We ran r2SCAN on orthorhombic IrRu₂ (space group Pnma, orthorhombic) and found that its reflectivity for light of wavelength 450 nm is 73 %, its reflectivity for light of wavelength 550 nm is 69 %, its reflectivity for light of wavelength 633 nm is 65 % and its reflectivity for light of wavelength 650 nm is 64 %.

We ran r2SCAN+rVV10 on tetragonal PtK₂I₆ (space group P4/mnc, tetragonal) and found that its energy separation between the two highest valence bands is 0.00 eV.

We ran r2SCAN + spin-orbit coupling on monoclinic RhNi₄Co₃ (space group C2/m, monoclinic) and found that its MAE density is 1.93 MJ/m³, its magnetic anisotropy energy (MAE) is 0.15 meV per magnetic atom, its anisotropy field Ba is 3.9 T, its magnetic hardness parameter κ is 1.26, its upper limit of the energy product is 306 kJ/m³ and its spin magnetisation is 1.24 T.

When hexagonal Mo₃Hf₃AsP₂ (space group P6̄2m, hexagonal) is calculated with r2SCAN, the average Bader volume of Hf is 13.2 Å3, the average Bader volume of Mo is 17.1 Å3, the average Bader volume of As is 16.5 Å3 and the average Bader volume of P is 18.7 Å3.